DFT results

At the GGA-PBE level, GeNiPtSi [Pmn2_1] shows a conventional cell volume of 118.0 Å³ and a number of formula units Z of 2.
According to GGA-PBEsol, As4LaY3 [Cmmm] has a conventional cell volume (Z = 2) of 399.3 Å³.
At the r²SCAN level, Ba2Cu2Eu2O11Ti2 [P4/mmm] shows a conventional cell volume (19 atoms) of 237.7 Å³.
At the r²SCAN level, PuSb [P4/mmm] (remark: doubtful: it relaxed to a cell whose proportions differ from the given one's by over 8%) shows a conventional cell volume (Z = 1) of 54.20 Å³.
At the r2SCAN+rVV10 level, GeI6U [C2/m] shows a conventional cell volume of 654.4 Å³ and a number of formula units Z of 2.
According to r²SCAN, Fe2NiSe4 [C2/m] has a conventional cell volume (Z = 2) of 255.6 Å³.
At the GGA-PBEsol level, IrTi7 [Fm-3m] shows a conventional cell volume (32 atoms) of 511.6 Å³.
At the r²SCAN level, BaCu2Si2Sr [P-3m1] shows a conventional cell volume (6 atoms) of 142.9 Å³.